Calculated properties

With HSE06, we obtain for FeLaGe₂O₇ (#14) a sizes of the largest moments within atomic spheres (Fe) of 3.94 μB and a sizes of the largest moments within atomic spheres (O) of 0.13 μB.
Calculations on ZrMnBr₆ (#163) with HSE06 yield a sizes of the largest moments within atomic spheres (Mn) of 4.55 μB.